Simulation summary

Cs2Pt3Se4 (Fmmm)
functional: r2SCAN
unit cell volume (36 atoms): 1079 Å³

sodium chromium disulfide (P-3m1)
functional: PBEsol
unit cell volume (Z = 1): 69.96 Å³

GeSi7 (R3m)
functional: CHGNet 0.3.0 (machine-learned potential)
unit cell volume (hexagonal axes): 499.1 Å³
number of formula units Z: 3

BaGeSrZn (R3m)
functional: LDA
unit cell volume (hexagonal axes): 385.3 Å³
number of atoms in the cell: 12

Ni3Cu3Sn2 (Pmm2)
functional: SevenNet-0 (machine-learned potential)
unit cell volume: 108.1 Å³
number of formula units Z: 1

Nb2S7Ti2 (P3m1)
functional: r2SCAN
unit cell volume (Z = 1): 216.1 Å³
volume per atom: 19.65 Å³

Pt6YZr (P4/mmm)
functional: HISS
unit cell volume: 131.6 Å³
number of atoms in the cell: 8

In4SSeTe2 (R3m)
functional: r²SCAN+D4
unit cell volume (hexagonal axes): 768.0 Å³
number of atoms in the cell: 24

B2 AgZn
functional: PBE
unit cell volume: 32.14 Å³
number of atoms in the cell: 2

PbGe5Si2 (Pmm2)
functional: HISS
unit cell volume (Z = 1): 187.8 Å³

Al2Ga2PSb3 (Cmm2)
functional: PBEsol
unit cell volume: 423.8 Å³
number of formula units Z: 2

CrNbN2 (Cm)
functional: MACE-MPA-0 (machine-learned potential)
unit cell volume: 78.51 Å³
number of formula units Z: 2

Hf3S5Te (R3)
functional: rev-vdW-DF2
unit cell volume (hexagonal axes, Z = 3): 644.2 Å³
volume per atom: 23.86 Å³

AgAuCuSn2 (P3m1)
functional: optB88-vdW
remark: doubtful: it relaxed to a cell whose proportions differ from the given one's by over 8%
unit cell volume (5 atoms): 105.9 Å³

CN (Pnnm)
functional: MS0
unit cell volume: 49.13 Å³
number of formula units Z: 4

cesium tantalate (Pm-3m)
functional: LDA
unit cell volume: 66.89 Å³
number of formula units Z: 1

CdGeMgO6Si (R3)
functional: MACE-MPA-0 (machine-learned potential)
unit cell volume (hexagonal axes): 312.1 Å³
number of formula units Z: 3

alpha-Ga2O3 (R-3c)
functional: MACE-MPA-0 (machine-learned potential)
unit cell volume (hexagonal axes): 298.8 Å³
number of formula units Z: 6

MgMnNi2C (P4/mmm)
functional: LDA
remark: not the ground state
unit cell volume (5 atoms): 52.87 Å³

KNi2Se2 (I4/mmm)
functional: PBEsol
unit cell volume (10 atoms): 192.0 Å³

Mg3S4V (Pm-3m)
functional: HSE06+D3
unit cell volume (8 atoms): 131.0 Å³
volume per atom: 16.37 Å³

α-cristobalite germanium dioxide (P4_12_12)
functional: PBEsol
unit cell volume: 178.2 Å³
number of formula units Z: 4
volume per atom: 14.85 Å³

O6PuRhSr2 (P2_1/c)
functional: r²SCAN+U
unit cell volume (Z = 2): 272.2 Å³

L12 Pt3Sn
functional: LDA
unit cell volume: 62.81 Å³
number of formula units Z: 1